Computed values

Q: What does PBEsol give for RhV in #10?
A: The cell volume (Z = 3) is 79.05 Å³.

Task: estimate the SG4 result for Mo₅Nb₃ in #123.
Answer: unit-cell volume 128.6 Å³ and number of atoms in the cell 8

Task: estimate the PBEsol result for Ru₃Pd₃Ta₂Si₄ in #139.
Answer: volume of the unit cell (Z = 2) 331.2 Å³

Task: estimate the MACE-MPA-0 (machine-learned potential) result for BiBa₂SbO₆ in #123.
Answer: cell volume 165.8 Å³ and number of formula units Z 1